Computed values

Crystal; Symmetry; Case; Functional; Remark; Result
SbAs3; Pmmn, No. 59; -; r2SCAN; -; D(E_F) 0.070 per eV per atom
SrAg6F8; R-3, No. 148; -; r2SCAN; -; "shortest Ag–F bond length 2.25 Å; shortest Sr–F bond length 2.50 Å"
Sr5Rh2Sb; I4/mcm, No. 140; -; r2SCAN; -; total DOS at the Fermi energy calculated with SOC 0.42 per eV per atom
BaSr4Au2O8; I4/mmm, No. 139; N at the O position (NO), in the growth environment that most promotes this defect; r2SCAN with HSE06 band edges; -; "defect formation energy of the +1 charge state for E_F at the valence band edge 3.24 eV; defect formation energy of the 0 charge state for E_F at the valence band edge 4.44 eV; defect formation energy of the -1 charge state for E_F at the valence band edge 6.68 eV"
molybdenum disilicide-structured WSi2 (110)–Na (110) interface; -; -; r2SCAN+rVV10; -; "W_sep 1.12 J/m²; interfacial work of adhesion (bounded above by 2γ of the metal) 0.53 J/m²; Young–Dupré contact angle 0 deg; separation between the metal and substrate slabs 2.64 Å"
Sn3As2P; I4/mmm, No. 139; -; r2SCAN; -; formation energy per atom -0.03 eV per atom
Sn4BiSb; Pmmm; -; r2SCAN+rVV10; -; "absorption cross section per unit volume of a small sphere in water from 400 to 700 nm 5.2 μm²/μm³; absorption cross section per unit volume of a small sphere in water from 700 to 1350 nm 1.4 μm²/μm³"
CuCd2GaS4(11-1) slab; Cm, No. 8; -; r2SCAN; -; surface energy per unit area 0.36 J/m²
chalcopyrite copper aluminum diselenide; -; holes; HSE06 with spin–orbit coupling; -; peak τ-scaled power factor σS²/τ at room temperature under the constraint abs(S) ≥ 100 μV K⁻¹ 9.9 ×10¹⁰ W/(m K² s)
RbYTe2(0001) slab; P6_3/mmc, No. 194; outermost layer a half layer of Rb, subsurface Te; r2SCAN+rVV10; The ionisation energy lies outside the usual range, so it may be wrong; change in distance of the outermost Rb atoms from the slab midplane on relaxation -0.37 Å
PrMg8Zn4(100) slab; I4/mmm, No. 139; -; r2SCAN; on the PrMg4 side of (100), next to Mg and Pr; energy of dissociatively adsorbed H2 with adjacent fragments, using the r²SCAN functional -1.14 eV
Sr2BiNbO6; C2/m, No. 12; -; HSE06; -; formation energy per atom -2.54 eV per atom